{"formula": "NdIrSi3", "sg": "No. 107", "xc": "HSE", "thermoelectric power of the undoped crystal parallel to the a axis at room temperature [uV/K]": 4, "thermoelectric power of the undoped crystal parallel to the a axis at 600 K [uV/K]": 6, "thermoelectric power of the undoped crystal parallel to the a axis at 900 K [uV/K]": 6, "intrinsic c-axis thermopower at room temperature [uV/K]": 5, "intrinsic c-axis thermopower at 600 K [uV/K]": 9, "intrinsic c-axis thermopower at 900 K [uV/K]": 13}
{"formula": "InAl3NSb3", "sg": "No. 160", "xc": "GGA-PBEsol", "elastic tensor component C33 [GPa]": 114.4, "elastic tensor component C44 [GPa]": 21.70, "Poisson's ratio (Voigt–Reuss–Hill average)": 0.328, "polycrystalline P-wave velocity [km/s]": 4.331, "speed of sound (shear waves, polycrystal) [km/s]": 2.190, "Debye temperature derived from elastic moduli [K]": 248.7}
{"formula": "Ru7Pb3", "sg": "No. 12", "xc": "HSE", "mean atomic volume [Å3/atom]": 16.0}
{"formula": "Ho2Rh3Ge5", "sg": "Ibam", "xc": "r²SCAN", "absorptive part of the interband relative permittivity at 3 eV": 14, "absorptive part of the interband relative permittivity at 5 eV": 9.9}
{"formula": "Au6GaAl", "sg": "No. 139", "xc": "r²SCAN", "Au 5d partial density of states at the Fermi level per eV per Au atom": 0.10, "Ga 4s partial density of states at the Fermi level per eV per Ga atom": 0.25, "Ga 4p partial density of states at the Fermi level per eV per Ga atom": 0.33, "Al 3p partial density of states at the Fermi level per eV per Al atom": 0.34}
{"formula": "Nb2CuC MAX phase", "xc": "r²SCAN", "elastic constant C11 [GPa]": 308, "elastic constant C12 [GPa]": 169, "elastic constant C13 [GPa]": 126, "elastic constant C33 [GPa]": 263, "elastic constant C44 [GPa]": 26.8}
{"formula": "Ca8Ti8Te7SO48", "sg": "P312", "xc": "r2SCANh", "calculated SOC-corrected band gap [eV]": 3.80, "mass per unit volume [g/cm3]": 4.41, "energy relative to the most stable decomposition products [meV/atom]": 56}
{"formula": "LaPd12Bi3", "sg": "P4/mmm", "xc": "r²SCAN", "average partial charge on lanthanum by Bader partitioning [e]": 1.47, "average partial charge on palladium by Bader partitioning [e]": -0.29, "average partial charge on bismuth by Bader partitioning [e]": 0.65}
{"formula": "ScAl2B6", "sg": "No. 191", "case": "point defect Al_B^{0}, supercell of 54 atoms", "xc": "r²SCAN", "avg. 1NN radial relaxation around the defect (+ outward, − inward) [Å]": 0.196, "maximum displacement of a host atom from its unrelaxed position [Å]": 0.202}
{"formula": "Y2ZnPt3", "sg": "No. 166", "xc": "GGA-PBEsol", "remark": "without LO-TO splitting", "highest phonon wavenumber at q = 0 (without LO–TO splitting) [cm⁻¹]": 256}
{"formula": "NaSc2BiO6", "sg": "No. 146", "case": "pressurized to 4 GPa", "xc": "revPBE0+SOC", "lowest ω_opt(Γ) (< 0 if imaginary) [cm⁻¹]": 150.5}
{"formula": "tetragonal SnTiO3", "sg": "P4mm", "xc": "AM05", "lowest ω_opt(Γ) (< 0 if imaginary) [cm⁻¹]": 86.46}
{"formula": "RbCaF3 (rubidium calcium trifluoride)", "sg": "No. 221", "xc": "r2SCAN+SOC", "VB split-off energy [eV]": 0.031, "valence-band spin splitting [meV]": 0.00, "spin-splitting parameter α of the valence band [eV Å]": 0.00, "SOC-induced conduction-band spin splitting [meV]": 0.00, "spin-splitting coefficient αCB [eV Å]": 0.00}
{"formula": "LiCd4Zn6InS12", "sg": "No. 10", "xc": "r2SCAN+rVV10", "magnetization M [Bohr magnetons per atom]": 0.00}
{"formula": "Hf3O2S4", "sg": "No. 12", "case": "carriers: electrons", "xc": "HSE06 with spin-orbit coupling where it matters, over all directions", "average electron effective mass [m_e]": 0.68}
{"formula": "Sr2MnCrN4", "sg": "No. 59", "xc": "r²SCAN", "enthalpy of formation [eV/atom]": -0.89}
{"formula": "ZrTi3B2", "sg": "No. 2", "case": "-0.75% isotropic strain within the (100) plane", "xc": "r2SCAN+D3(BJ)-ATM", "calculated band gap Eg [eV]": 0.00}
{"formula": "Zr8C3N5", "sg": "Cm", "case": "neutral N vacancy (site 4 of 5), 48-atom cell", "xc": "r2SCAN+rVV10", "remark": "doubtful", "density of states within about 0.4 eV of the Fermi energy [states/eV per atom]": 0.251}
{"formula": "CaSnV2O8", "sg": "No. 12", "xc": "r²SCAN", "cv at 298 K [J/(g K)]": 0.561}
{"formula": "HgIn2Bi", "sg": "Fm-3m", "xc": "r2SCAN+rVV10", "absorptive part of the interband relative permittivity at 3 eV": 16, "absorptive part of the interband relative permittivity at 5 eV": 2.0}
{"formula": "Li3ErSc2Se6", "sg": "No. 12", "xc": "r²SCAN", "average electron effective mass [m_e]": 0.58}
{"formula": "CaYAgSe3", "sg": "No. 11", "case": "holes", "xc": "r2SCAN+SOC", "remark": "The undoped crystal's own electrons and holes change the coefficient by 10 μV/K or more up to 10¹⁸ per cm³ at 900 K, and the second set's often at heavier doping and lower temperature too. Those values hang on the gap, and on giving electrons and holes the same relaxation time. r2SCAN usually makes a gap too narrow. HSE06 gives these bands a gap of 1.52 eV", "S (600 K, doping 1e+18 cm⁻³) [uV/K]": 611, "S (600 K, doping 1e+19 cm⁻³) [uV/K]": 413, "S (600 K, doping 1e+20 cm⁻³) [uV/K]": 218, "S (600 K, doping 1e+21 cm⁻³) [uV/K]": 47}
{"formula": "Si2N2O", "case": "Fe migration by the interstitial mechanism, orthorhombic, charge +2, unpaired electrons: 4", "xc": "RPA+ on r2SCAN's orbitals", "remark": "this method missed its lab check", "diffusion barrier along [0 0 1] [eV]": 0.74}
{"formula": "RuN2 (ruthenium dinitride)", "sg": "No. 58", "case": "pressurized to 3 GPa", "xc": "PBEsol+DMFT", "maximum long-time d-shell magnetic moment in the paramagnetic phase [μ_B]": 0.129, "max. instantaneous d moment [μ_B]": 1.463, "quasiparticle mass enhancement": 1.175}